First-principles data

## cubic lithium antimonide
rev-vdW-DF2 results
theoretical band-gap energy: 0.78 eV
lab value: band gap = 1.25 eV (β)

## LaAgSn [P63mc]
r2SCAN results
density ρ: 7.55 g/cm^3
E<sub>hull</sub> (compound itself excluded from the hull): -62 meV/atom
cohesive energy: 4.08 eV per atom
total DOS at the Fermi energy: 0.08 per eV per atom

## InGaAl2Sb4 [Pmm2], at 4 GPa
r²SCAN+D4 results
average electron effective mass: 0.15 m_0

## K<sub>3</sub>Nb<sub>3</sub>O<sub>6</sub>(BO<sub>3</sub>)<sub>2</sub> [P31m]
r2SCAN results
density ρ: 3.82 g/cm^3
E<sub>hull</sub> (compound itself excluded from the hull): -10 meV/atom
cohesive energy: 6.14 eV per atom

## Na5CuO2S [P4/mmm]
r²SCAN, of the electrons alone, at long wavelengths results
index of refraction (n): 1.788
optical anisotropy Δn: 0.011

## ordered Mg<sub>0.5</sub>Cd<sub>0.5</sub>S [R3m]
PBEsol results
remark: without LO-TO splitting
highest optical phonon frequency at Γ: 335 cm^-1

## C [R-3m], sheet, 2 layers
LDA results
remark: doubtful: the cells may differ in a second way, such as a distortion that only some of them made, so their differences needn't come from the stated change
cleavage energy E<sub>cl</sub>: 0.14 J m-2

## ZrVC<sub>2</sub> [R3m], at the lattice parameters of ZrSiC<sub>2</sub>
PBEsol results
DOS near E<sub>F</sub> (about ±0.2 eV): 0.586 states/eV per atom
Fermi velocity averaged over the Fermi surface: 2.803 10⁵ m/s

## Rb2MgCrF6 [Cmc21]
r²SCAN+U results
density ρ: 4.22 g/cm^3
E<sub>hull</sub> (compound itself excluded from the hull): 31 meV/atom

## AgTi<sub>3</sub>S<sub>6</sub> [R-3]
r²SCAN+rVV10 results
photon-energy span of the optically clear window above the lowest-lying plasmon mode: 0.00 eV
width of the spectral range with hyperbolic behavior: 0.06 eV
chroma √(a*² + b*²): 11
lightness L*: 65
CIE a*: -5
b* (yellowness/blueness): 10

## K2ZnOsO6 [Fm-3m]
HSE06 results
theoretical direct gap E<sub>g</sub>^dir: 2.17 eV
theoretical band gap with SOC: 2.10 eV

## titanium [Fm-3m]
PBEsol results
density ρ: 4.792 g/cm^3
average distance from each atom to its closest neighbor: 2.863 angstrom
a-axis lattice constant: 4.048 angstrom
average of the 12 shortest interatomic distances from the Ti site: 2.863 angstrom
lab value: Ti (fcc, Fm-3m): a = 4.116 Å (film, nanostructure, nanocrystalline, ECR plasma sputtered on NaCl, X-ray and electron diffraction); Ti (α, hexagonal, P63/mmc): density = 4.5 g/cm³

## chalcopyrite CuBSe<sub>2</sub>
PBE results
density ρ: 5.58 g/cm^3
cohesive energy: 3.87 eV per atom

## thorium monochloride [P4/nmm]
r2SCAN results
density ρ: 7.76 g/cm^3
cohesive energy: 4.93 eV per atom
total DOS at the Fermi energy: 0.615 per eV per atom

## Mo<sub>2</sub>CSi [P-6m2]
PBEsol results
intrinsic resistivity at 300 K: 20.8 μΩ·cm

## ordered Zr<sub>0.5</sub>Ti<sub>0.5</sub>NI [Pmmn], spin polarisation off
r²SCAN+rVV10 results
density ρ: 5.18 g/cm^3
cohesive energy: 5.41 eV per atom

## tetragonal CsO2 [I4/mmm]
revPBE results
E<sub>form</sub>: -0.89 eV per atom
lab value: formation enthalpy = -278 kJ/mol (tetragonal)

## Cd2SSe [Cm], Cm order with 50% unlike pairs
r2SCAN results
E<sub>form</sub>: -0.77 eV per atom

## CsOsCl<sub>6</sub> [F-43m]
r²SCAN+rVV10 results
density ρ: 3.53 g/cm^3
E<sub>hull</sub> (compound itself excluded from the hull): 31 meV/atom
cohesive energy: 3.32 eV per atom

## Rh3InPb2 [P-6m2]
r²SCAN+rVV10 results
largest plasma energy ħω_p along any direction: 6.82 eV
range of the plasma energy ħω_p over all directions (highest minus lowest): 4.40 eV

## NaHSO<sub>4</sub>·H<sub>2</sub>O [Cc]
r2SCAN results
magnetic moment: 0.00 μ_B/atom

## Cs<sub>2</sub>PaF<sub>7</sub> [C2/c]
HSE06 results
theoretical band-gap energy: 6.28 eV

## Fe<sub>4</sub>Cl<sub>13</sub> [P-1]
r²SCAN+rVV10 results
magnetic moment: 1.12 μ_B/atom

## molybdenum diselenide [R3m], at the lattice parameters of MoS<sub>2</sub>
LDA results
wavenumber of the lowest-lying optical phonon at the Brillouin zone centre (negative if imaginary): 187.8 cm^-1